Computed values

At the r²SCAN+rVV10 level, rhombohedral Ca₁₂P₆N (No. 148) shows a volume of 26.6 Å³/atom.

At the r2SCAN meta-GGA level, MoIr2Zn (Cmmm) shows a volume of 14.2 Å³/atom.

At the r2SCAN meta-GGA level, trigonal MgSc₂S₃ (No. 164) shows a volume of 17.7 Å³/atom.

According to r2SCAN meta-GGA, rhombohedral BeZn₄S₃Te₂ (No. 160) (under biaxial strain of +1% in the (101̄0) plane) has a volume of 22.3 Å³/atom.